Computed values

Q: What does PBEsol give for tetragonal strontium zirconium titanium oxide Sr2ZrTiO6 (#99)?
A: The conventional cell volume is 130.7 Å³ and the number of formula units Z is 1.

Task: estimate the r²SCAN+rVV10 result for RbKSiSe3 (C2/m).
Answer: unit cell volume (Z = 4) 751.4 Å³

Task: estimate the r2SCAN result for triclinic rubidium lead oxide Rb7Pb4O12 (#2).
Answer: unit cell volume (Z = 2) 995.4 Å³

Q: What does PET-OMat-S (machine-learned potential) give for Pt3Al (P4/mbm)?
A: The unit-cell volume (Z = 4) is 241.4 Å³ and the volume per atom is 15.09 Å³.